Computed values

r2SCAN gives antiperovskite CLa3Sn an energy of formation of -0.60 eV per atom.